Computed values

| compound | space group | method | unit cell volume [Å³] | number of formula units Z |
|---|---|---|---|---|
| monoclinic Ag2SeS3Ta2O14 | Pm, monoclinic | HSE06+D3 | 314.7 | 1 |